Calculated properties

Within r2SCAN, Pt8AgPd3Ge4 (Cm) is found to have a unit cell volume (32 atoms) of 493.5 Å³.

Within r2SCAN, triclinic Na14Cd3Sb4O20 (No. 2) is found to have a unit cell volume (41 atoms) of 506.8 Å³.

triclinic BaHgSn2Cl8 (No. 2) was studied in r²SCAN+rVV10, where its unit cell volume equals 349.9 Å³, its number of atoms in the cell equals 12 and its volume per atom equals 29.16 Å³.

tetragonal CuGa2PS2 (No. 119) was studied in AM05, where its unit cell volume (12 atoms) equals 228.0 Å³.

Within PET-OMat-S (machine-learned potential), rhombohedral PbGe3Si2N8 (No. 160) is found to have a unit cell volume (hexagonal axes, 42 atoms) of 440.9 Å³ and a volume per atom of 10.50 Å³.

orthorhombic Ba2TiS4 (No. 62) was studied in r2SCAN, where its unit cell volume (Z = 4) equals 782.3 Å³.

Within HSE12s, Cu2HgSnSe2Te2 (Fmm2) is found to have a unit cell volume of 887.9 Å³, a number of atoms in the cell of 32 and a volume per atom of 27.75 Å³.

triclinic Li8NbO6 (No. 2) was studied in r²SCAN+rVV10, where its unit cell volume (15 atoms) equals 128.6 Å³ and its volume per atom equals 8.570 Å³.

Within r2SCAN, hexagonal Hf6CuGa2 (No. 189) is found to have a unit cell volume (9 atoms) of 174.4 Å³.

Within PBEsol, rhombohedral Sc3GaO6 (No. 146) is found to have a unit cell volume (hexagonal axes) of 333.2 Å³ and a number of formula units Z of 3.

Within r²SCAN+rVV10, orthorhombic Hf4S5 (No. 29) is found to have a unit cell volume (Z = 4) of 656.3 Å³.

Within r²SCAN+SOC, hexagonal Sc3Ru2IrAl3 (No. 189) is found to have a unit cell volume (Z = 1) of 152.3 Å³ and a volume per atom of 16.93 Å³.

hexagonal Nd3Mn4Rh9B2 (No. 191) was studied in r2SCAN, where its unit cell volume equals 290.0 Å³ and its number of formula units Z equals 1.

LaI (P63/mmc) was studied in MACE-MPA-0 (machine-learned potential), where its unit cell volume (Z = 2) equals 133.6 Å³.

hexagonal BaSb2O(BO3)2 (No. 176) was studied in r2SCAN, where its unit cell volume (Z = 6) equals 1023 Å³.

monoclinic CuAlTe2 (No. 6) was studied in r²SCAN+D3(BJ), where its unit cell volume equals 104.7 Å³ and its number of formula units Z equals 1.